Q: What does DFT-r2SCAN give for SrMn2P4 (space group I4/mmm)?
A: The ΔH_f is -0.6 eV/atom.

Task: estimate the r2SCAN+U result for ilmenite cadmium metastannate.
Answer: ΔH_f -1.7 eV/atom

Task: estimate the DFT-r2SCAN result for SrCu4S3 (space group Cmcm).
Answer: ΔH_f -0.8 eV/atom

Q: What does DFT-PBEsol give for NiCuAl (space group Cmcm)?
A: The ΔH_f is -0.4 eV/atom.

Q: What does DFT-r2SCAN give for Cs3TeO4F (space group P-43m)?
A: The ΔH_f is -1.8 eV/atom.

Task: estimate the r2SCAN+SOC result for WMoC (space group P-3m1).
Answer: ΔH_f 0.0 eV/atom

Task: estimate the DFT-r2SCAN result for Gd2Zr2O5Se2 (space group I4/mmm).
Answer: ΔH_f -3.3 eV/atom

Q: What does r2SCAN+SOC give for ordered Li3As0.5Sb0.5 (space group P-6m2)?
A: The ΔH_f is -0.8 eV/atom.

Task: estimate the DFT-r2SCAN result for BeSiP2 (space group C222).
Answer: ΔH_f -0.4 eV/atom

Task: estimate the DFT-r2SCAN result for Ti6AuSb2 (space group P-62m).
Answer: ΔH_f -0.5 eV/atom

Task: estimate the optPBE-vdW result for ScNiSi (space group P-62m).
Answer: ΔH_f -0.8 eV/atom

Task: estimate the DFT-r2SCAN result for LiBa3Zr5Nb3O21 (space group Cmc21).
Answer: ΔH_f -3.4 eV/atom

Q: What does DFT-HSE06 give for CuGaZn (space group P4/nmm) (remark: doubtful: it includes the strain energy of another functional's geometry)?
A: The ΔH_f is 0.0 eV/atom.

Q: What does DFT-r2SCAN give for CrPt2Cu (space group I4/mmm)?
A: The ΔH_f is -0.3 eV/atom.

Q: What does DFT-r2SCAN give for Nb5Co4P4 (space group I4/m)?
A: The ΔH_f is -0.8 eV/atom.

Q: What does DFT-r2SCAN give for Ra2YbBiO6 (space group Fm-3m)?
A: The ΔH_f is -2.5 eV/atom.

Q: What does DFT-r2SCAN give for gadolinium ditelluride (space group P4/nmm)?
A: The ΔH_f is -1.4 eV/atom.

Task: estimate the DFT-r2SCAN result for SrIrF5 (space group C2/c).
Answer: ΔH_f -2.7 eV/atom

Task: estimate the r2SCAN+rVV10 result for K2NaPaTe4 (space group P2/m).
Answer: ΔH_f -1.2 eV/atom

Q: What does DFT-HSE06 give for RbLiS (space group P4/nmm)?
A: The ΔH_f is -1.3 eV/atom.

Task: estimate the MACE-MPA-0 (machine-learned potential) result for Fe2AlSi (space group P4/mmm).
Answer: ΔH_f -0.5 eV/atom

Task: estimate the DFT-r2SCAN result for Y3Pd4Ga4 (space group Immm).
Answer: ΔH_f -0.9 eV/atom

Q: What does r2SCAN+U+rVV10 give for Cu3(SeO3)2Cl2 (space group C2/m)?
A: The ΔH_f is -0.8 eV/atom.

Task: estimate the DFT-r2SCAN result for Mn2Pd2Au (space group C2/m).
Answer: ΔH_f -0.4 eV/atom